Task: estimate the WC result for Mg2HfGeO6 (R3, rhombohedral) (+3.6% uniaxial strain along [0001], other dimensions held).
Answer: electron effective mass 0.42 m_e